Q: What does r²SCAN + SOC give for holes in RbLuSe2 (space group R-3m)?
A: The Seebeck coefficient at 600 K (doping 1e+18 per cm³) is 549 μV/K, the Seebeck coefficient at 600 K (doping 1e+19 per cm³) is 353 μV/K, the Seebeck coefficient at 600 K (doping 1e+20 per cm³) is 175 μV/K and the Seebeck coefficient at 600 K (doping 1e+21 per cm³) is 65 μV/K.

Q: What does DFT-r2SCAN give for tetragonal Zr5Se4 (space group I4/m)?
A: The elastic constant (C16) is 12.7 GPa.

Task: estimate the r²SCAN+U shifted to the HSE06 gap result for trigonal KFePdF6 (space group P312).
Answer: onset of direct absorption at 1 per μm 4.15 eV, theoretical onset above band gap 0.01 eV, onset of direct absorption at 10 per μm 4.23 eV, direct absorption at 589 nm 0.00 per μm and efficiency of an ideal solar cell 0.5 μm thick by direct absorption 0.0 %

Q: What does optB88-vdW give for monoclinic CuGe2Sb3 (space group Cm)?
A: The density of states within about 0.4 eV of the Fermi level is 0.205 states/eV per atom.

Q: What does r²SCAN+rVV10 give for a Ru(0001) coating on Ta2O5(111) (B-type pentoxide structure) (remark: this method failed a lab check: a work of adhesion's change between two substrates)?
A: The work of separation is 1.58 J/m², the work of adhesion (at most twice the metal's surface energy) is 1.58 J/m² and the contact angle is 121 degrees.

Task: estimate the DFT-r2SCAN result for MnRh2Ir (space group I4/mmm).
Answer: states at Fermi level with spin-orbit coupling 0.90 per eV per atom and cohesive energy with spin-orbit coupling 5.28 eV/atom

Task: estimate the DFT-r2SCAN result for Ca2Rh12Ge7 (space group P-6).
Answer: bulk modulus 176 GPa

Task: estimate the r²SCAN+rVV10 result for orthorhombic NaTeBr4 (space group Cccm).
Answer: unscreened plasma energy of free electrons 4.29 eV, least unscreened plasma energy over polarisations 0.16 eV, lowest plasmon 3.60 eV, width of clear window above plasmon 0.00 eV and sunlight absorbed by an opaque piece 47 %